Calculated properties

[DFT-r2SCAN] Ti3BTe in P21/m, no. 11: ħω_p (intraband, unscreened) = 2.75 eV, smallest principal value of unscreened ħω_p = 2.27 eV, energy of the lowest-lying plasmon = 19.30 eV, solar absorptance at zero transmittance = 46 %, visible light transmittance of a 10 nm film = 25 %, width of the photon-energy range with hyperbolic dispersion = 0.00 eV
[DFT-r2SCAN] FeCoGe4 in I4/mcm: average volume per atom = 14 Å³ per atom
[r2SCAN+rVV10] TiIrSe4 in C2/m, no. 12: main component Vzz of the EFG tensor at Ti = -4.03 ×10²¹ V/m², EFG asymmetry parameter η at the Ti site = 0.69, size of the Ti NMR quadrupolar coupling CQ = 24.1 MHz, position of the highest-frequency peak in the titanium NQR spectrum = 4.90 MHz
[r2SCAN with spin–orbit coupling] Cr3S4-type FeTi2S4 in C2/m: magnetic anisotropy constant K = 0.56 MJ/m³, E_MAE = 0.41 meV per magnetic atom, magnetic anisotropy field HK = 6.7 T, magnetic hardness parameter = 3.97, theoretical limit of the magnetic energy product (BH)_max = 9 kJ/m³, spin-only magnetisation = 0.21 T
[DFT-r2SCAN] Hf4RhGa3 in Pmm2, no. 25: E_form = -0.6 eV atom⁻¹
[DFT-r2SCAN] Rh3Zn2Al in P4/mmm, no. 123: E_form = -0.7 eV atom⁻¹
[r2SCAN+rVV10] cubic ZrO2 (111)/ML ZrS2 junction (remark: it rests on a soft mode; an idealized interface; this method failed its lab check): static (relaxed-ion) inverse interfacial capacitance = 4.8 m²/F, added EOT (electronic + ionic response) = 1.6 Å
[DFT-r2SCAN] TaMn in Pm-3m, no. 221, (111) facet, without spin polarization: surface energy = 3.7 J/m^2
[DFT-r2SCAN] LiCd2GaO4 in I-4, no. 82: E_form = -1.7 eV atom⁻¹
[DFT-HSE06] monoclinic HfO2 in P21/c, no. 14, Ca–Li defect pair (Ca(Hf)–Li(i)) (remark: the host may rearrange around Ca_Hf–Li_i(+1); the host may rearrange around Ca_Hf(0)): complex binding energy for Ca(Hf) (q = 0) + Li(i) (q = +1) → (Ca(Hf)-Li(i)) (q = +1) (energy released on pairing) = 0.16 eV
[DFT-HSE06] RbLi4Ag3Cl12 in Im-3: largest absolute integrated magnetization in any Ag atomic sphere = 0.29 Bohr magnetons
[r2SCAN+rVV10] Y2Sc4Se9 in P-3c1: conduction-band effective mass = 2.10 mₑ
[DFT-r2SCAN] Ti11Co4Pt9 in P2/m, no. 10: unscreened plasma frequency = 2.44 eV, square root of the mean-square Fermi velocity = 2.34 ×10⁵ m/s, ρ·λ = 21.6 ×10⁻¹⁶ Ω m², lowest free-carrier plasma energy = 1.83 eV, Drude plasma energy (maximum over directions) = 3.00 eV, ρλ along the most favorable axis = 15.2 ×10⁻¹⁶ Ω m²
[DFT-r2SCAN] FeGa4 in Im-3m, no. 229: modulus of elasticity in shear = 55.3 GPa, Young's modulus E = 138 GPa, lateral contraction ratio ν = 0.24, crystallographic density Dx = 6.53 g/cm³, bulk modulus B = 89.4 GPa, universal anisotropy = 0.00
[DFT-PBEsol] Sr4MgS5 in I4/mmm, no. 139: average volume per atom = 25 Å³ per atom
[r2SCAN+D3(BJ)] LiAlS2O8 in C2/m, no. 12: harmonic average of the effective mass of holes over crystal directions = 1.821 mₑ